Simulation summary

r2SCAN with HSE06 band edges gives a Ga-on-Sc antisite in Sc$_{3}$GaO$_{6}$ [#148] (remark: further charges may be stable) a (+1/0) defect level above the top of the valence band of 0.89 eV and a (+1/0) defect level below the bottom of the conduction band of 5.37 eV.
DFT (r2SCAN) predicts that a vacant Ge site in zinc blende SiGe (ordered alloy structure) (remark: v_Ge(0) can rearrange into a lower defect; v_Ge(-1) can rearrange into a lower defect) has a (0/-1) defect level above the top of the valence band of 0.34 eV.
r2SCAN+rVV10 with HSE06 band edges gives Al on Zn's site in Rb2Zn2AsP [P-6m2] (site 1f at 2/3 1/3 0.5) a (+1/0) defect level above the top of the valence band of 0.93 eV and a (+1/0) defect level below the bottom of the conduction band of 0.25 eV.
r2SCAN with HSE06 band edges gives a vacant O site in La$_{4}$NiO$_{8}$ [#65] (on the 4j site with fractional coordinates 0, 0.31, 0.5) (remark: further charges may be stable; By its imaginary polar vibration the perfect crystal would distort at 0 K, and these numbers are for the undistorted form) a (+2/+1) defect level above the top of the valence band of 1.10 eV and a (+2/+1) defect level below the bottom of the conduction band of 1.09 eV.